ZrSnF6 (Fm-3m) by DFT-r2SCAN -> volume of the unit cell (32 atoms) 688.0 Å³, volume per atom 21.50 Å³
tetragonal MgRu2Si2 (P4/mbm, no. 127) by DFT-r2SCAN -> unit cell volume 137.5 Å³, number of formula units Z 2, volume per atom 13.75 Å³
orthorhombic LaGa2P3 (Cmc2_1, no. 36) by r²SCAN+rVV10 -> cell volume 574.6 Å³, number of formula units Z 4
triclinic C7H16F3NO3S (P-1, no. 2) by r²SCAN+D3(BJ) (remark: doubtful: the cell isn't fully relaxed) -> cell volume (Z = 2) 581.7 Å³
Ti3AlN (Pm-3m) by DFT-r2SCAN -> volume of the conventional unit cell 69.50 Å³, number of formula units Z 1
trigonal Sn3Si (P3m1, no. 156) by PBE+D3 -> unit cell volume 382.5 Å³, number of formula units Z 3, volume per atom 31.88 Å³
tetragonal CeMn2UO8 (I-4, no. 82) by r²SCAN+U -> cell volume 292.8 Å³, number of formula units Z 2
monoclinic Hf2TiNbN4 (P2/m, no. 10) by DFT-r2SCAN -> cell volume V 86.98 Å³, number of formula units Z 1
tetragonal BeAg2SnSe4 (I-4, no. 82) by DFT-r2SCAN -> cell volume 392.1 Å³, number of formula units Z 2
cubic PbGe (F-43m, no. 216) by r²SCAN+SOC -> unit cell volume (Z = 4) 257.8 Å³, volume per atom 32.23 Å³
L21 Pd2TiSn by HSE06+D3 -> unit cell volume (Z = 4) 250.1 Å³
triclinic Ba2PbOsO6 (P-1, no. 2) by DFT-r2SCAN -> volume of the unit cell (10 atoms) 158.9 Å³